First-principles data

With r2SCAN, we obtain for KCuCoO3 (C2/c) a volume of the unit cell (24 atoms) of 331.0 Å³ and a volume per atom of 13.79 Å³.
Calculations on monoclinic C22H14Cl2F4N6O2Zn (C2) with r²SCAN+rVV10 yield a volume of the unit cell (102 atoms) of 1094 Å³ and a volume per atom of 10.73 Å³.
With r2SCAN, we obtain for CaAl2Si2-type Mg2BaAs2 (P-3m1) a volume of the unit cell (5 atoms) of 135.2 Å³ and a volume per atom of 27.03 Å³.
With PBEsol, we obtain for TiTa2NbCo8 (R3m) a volume of the unit cell (hexagonal axes, Z = 3) of 435.6 Å³.